{"compound": "ZnBeCo2", "space_group": "P4/mmm", "method": "r²SCAN", "total spin moment [μB per formula unit]": 2.6}
{"compound": "TaVMoCu", "space_group": "F-43m", "method": "LDA", "total spin moment [μB per formula unit]": 0.00}
{"compound": "Ti8C3N2", "space_group": "R-3m", "method": "r²SCAN", "total spin moment [μB per formula unit]": 0.00}
{"compound": "Al5Ni2Nb", "space_group": "I4/mmm", "method": "r²SCAN", "total spin moment [μB per formula unit]": 0.00}
{"compound": "FeLiSeS", "space_group": "Pna21", "method": "r²SCAN+rVV10", "total spin moment [μB per formula unit]": 0.00}
{"compound": "HfBiSbO4S", "space_group": "P21/c", "method": "r²SCAN+rVV10", "total spin moment [μB per formula unit]": 0.00}
{"compound": "ThPrSbSe", "space_group": "R3m", "method": "r²SCAN+rVV10", "remark": "4f moments left out", "total spin moment [μB per formula unit]": 0.00}
{"compound": "IrLuSi", "space_group": "Pnma", "method": "GGA-PBE", "total spin moment [μB per formula unit]": 0.00}
{"compound": "Zn3O2", "space_group": "P-4m2", "method": "r²SCAN", "total spin moment [μB per formula unit]": 0.00}
{"compound": "MgBaO2", "space_group": "P3121", "method": "HSE06", "total spin moment [μB per formula unit]": 0.00}
{"compound": "FeSb2", "space_group": "I4/mcm", "method": "LDA (VWN)", "total spin moment [μB per formula unit]": 2.16}
{"compound": "C12H10CuN12", "space_group": "P-1", "method": "LDA", "total spin moment [μB per formula unit]": 1.00}
{"compound": "CsYSe2", "space_group": "P63/mmc", "method": "GGA-PBE", "total spin moment [μB per formula unit]": 0.00}
{"compound": "TiPtZn", "space_group": "P63/mmc", "method": "r²SCAN", "total spin moment [μB per formula unit]": 0.00}
{"compound": "GdRb3Cl6", "space_group": "P21/c", "method": "r²SCAN+rVV10", "remark": "the magnetic order is undecided", "total spin moment [μB per formula unit]": 7.0}
{"compound": "Y3Ni2Ge3Si", "space_group": "Cm", "method": "r²SCAN", "total spin moment [μB per formula unit]": 0.00}
{"compound": "AlMgCuRb2Te4", "space_group": "C222", "method": "r²SCAN+rVV10", "total spin moment [μB per formula unit]": 0.00}
{"compound": "SiP2N4S", "space_group": "P-1", "method": "r²SCAN", "total spin moment [μB per formula unit]": 0.00}
{"compound": "GaNi6Mg", "space_group": "P4/mmm", "method": "r²SCAN+SOC", "total spin moment [μB per formula unit]": 2.25}
{"compound": "PdCo", "space_group": "P-3m1", "method": "r²SCAN", "total spin moment [μB per formula unit]": 2.21}
{"compound": "Sc2SiSe5", "space_group": "P-1", "method": "r²SCAN+rVV10", "total spin moment [μB per formula unit]": 0.00}
{"compound": "Bi3LaTe6", "space_group": "C2/m", "method": "r²SCAN", "total spin moment [μB per formula unit]": 0.00}
{"compound": "Na2GeSe3", "space_group": "P21/c", "method": "r²SCAN+rVV10", "total spin moment [μB per formula unit]": 0.00}
{"compound": "La3Ca2Ge5", "space_group": "C2/m", "method": "r²SCAN", "total spin moment [μB per formula unit]": 0.00}
{"compound": "RbSeCN", "space_group": "Cm", "method": "r²SCAN+rVV10", "total spin moment [μB per formula unit]": 0.00}
{"compound": "Ni2Ba6O9", "space_group": "R-3", "method": "r²SCAN+U", "total spin moment [μB per formula unit]": 0.00}
{"compound": "MgPH", "space_group": "C2", "method": "r²SCAN", "total spin moment [μB per formula unit]": 0.00}
{"compound": "rock-salt YAs", "space_group": "Fm-3m", "method": "r²SCAN", "total spin moment [μB per formula unit]": 0.00}
{"compound": "V3Ag2PoS6", "space_group": "P-62m", "method": "r²SCAN", "total spin moment [μB per formula unit]": 0.00}
{"compound": "monoclinic AgO", "method": "r²SCAN", "total spin moment [μB per formula unit]": 0.00}
{"compound": "Cs2MgPb4", "space_group": "Imm2", "method": "GGA-PBE", "total spin moment [μB per formula unit]": 0.00}
{"compound": "Cu3YLa", "space_group": "Cmcm", "method": "r²SCAN", "total spin moment [μB per formula unit]": 0.00}